First-principles data

1. 1T'-tungsten(IV) telluride (P21/m): r²SCAN+rVV10 plasma frequency 0.88 eV, rms Fermi velocity 2.45 ×10⁵ m/s, resistivity times mean free path 178 ×10⁻¹⁶ Ω m², lowest plasma frequency 0.51 eV, highest plasma frequency 1.05 eV, resistivity times mean free path along best axis 133 ×10⁻¹⁶ Ω m²
2. TiCuZn (P4mm): PET-OMat-S (machine-learned potential) energy of formation -0.10 eV/atom
3. Rb3Pb2PaO6 (P-3m1): DFT (r2SCAN) field gradient Vzz (Pb) -38.4 ×10²¹ V/m², field gradient's asymmetry (Pb) 0.00, field gradient Vzz (Pa) -5.60 ×10²¹ V/m², field gradient's asymmetry (Pa) 0.00, field gradient Vzz (O) 5.37 ×10²¹ V/m², field gradient's asymmetry (O) 0.10
4. Ag3CuF8 (R-3m), at 300 K: DFT (r2SCAN) median free path (heat carriers) 8.8 nm, median speed (heat carriers) 2.0 km/s, median lifetime (heat carriers) 3.9 ps
5. Ca5Ge3O11 (P-1), antisite Ca on the Ge sublattice, 2i, frac. coords. 0.45 0.43 0.27, growth conditions minimizing the defect's E_form: r²SCAN with HSE06 band edges (remark: further charges may be stable) formation energy with Fermi level at valence band top (charge +3) 0.82 eV, formation energy with Fermi level at valence band top (charge +2) 1.10 eV, formation energy with Fermi level at valence band top (charge +1) 2.48 eV, formation energy with Fermi level at valence band top (charge 0) 4.01 eV, formation energy with Fermi level at valence band top (charge -1) 5.47 eV, formation energy with Fermi level at valence band top (charge -2) 8.25 eV
6. V4O7F5 (P1): hybrid DFT (HSE06) sizes of the largest moments within atomic spheres (V) 0.71 μB, sizes of the largest moments within atomic spheres (O) 0.11 μB
7. Nb2Mn3Ru (C2/m): DFT (r2SCAN) (remark: With all its spins parallel, the crystal lies 78 meV per spin above this order in r2SCAN, which is far less than in the model. So its spins don't follow the model, and none of these values can be relied on) Curie Weiss temperature -1020 K
8. SrCaAuZn (Amm2): PET-OMAD-S (machine-learned potential) lowest optical phonon at the zone centre (negative if imaginary) 79.16 cm⁻¹
9. Nb5Pd (Cmmm): DFT (r2SCAN) states at the Fermi level per eV per atom of its element (Nb 4d) 0.75, states at the Fermi level per eV per atom of its element (Pd 4d) 0.31
10. In3Al3P4As2 (P3m1), Si-on-P substitution (site 4 of 4), on 1 of 12 sublattice sites: hybrid DFT (HSE06) (remark: doubtful: it includes the strain energy of another functional's geometry) substitution energy 2.34 eV
11. BaSrInGa (Amm2): DFT (r2SCAN) states at the Fermi level 0.70 per eV per atom
12. Lu2Si2O7 (lutetium disilicate) (Fd-3m): optB88-vdW mean electron mass 1.20 m_e
13. melt-quenched amorphous germanium-silicon-tellurium-selenium (21 at.% Ge, 29 at.% Si, 11 at.% Te and 39 at.% Se): DFT (r2SCAN) (remark: a learned potential made the glass) static dielectric constant 11.086
14. MgCd4S3Te2 (I-4m2), (100) slab, 6.5 Å thick: hybrid DFT (HSE06) surface ionization energy 5.73 eV
15. C4H4B2N20 (P-1): r²SCAN with spin–orbit coupling valence spin splitting 0.00 meV, valence spin splitting coefficient α 0.00 eV Å, conduction spin splitting 0.00 meV, conduction spin splitting coefficient α 0.00 eV Å
16. BaSr2Ag2 (P4/mbm): DFT (r2SCAN) absorption of a small sphere in water (400 to 700 nm) 42 μm²/μm³, absorption of a small sphere in water (700 to 1350 nm) 7.1 μm²/μm³